First-principles data

When MoSi (P213) is calculated with r²SCAN, the unit cell volume (Z = 4) is 114.6 Å³. We ran PET-OMat-S+D3(BJ) (machine-learned potential) on Zr3GeO8 (P-43m) and found that its conventional cell volume is 130.7 Å³, its number of formula units Z is 1 and its volume per atom is 10.89 Å³. We ran vdW-DF-cx on Tl2S (P31m) and found that its unit cell volume (Z = 3) is 257.4 Å³ and its volume per atom is 28.60 Å³. When Ag2Mg4Ca (P42/mnm) is calculated with r²SCAN, the unit-cell volume (14 atoms) is 316.5 Å³. We ran PBE+D3(BJ) on MoW2NbS8 (P-6m2) and found that its unit-cell volume (12 atoms) is 211.7 Å³. We ran PET-OMat-S (machine-learned potential) on NiRu2 (P-3m1) and found that its cell volume V (3 atoms) is 39.00 Å³ and its volume per atom is 13.00 Å³. We ran revTPSS on olivine Cd2GeO4 and found that its unit cell volume (28 atoms) is 391.2 Å³. When NiInGe (Pbcm) is calculated with r²SCAN, the volume of the conventional unit cell (Z = 4) is 205.8 Å³.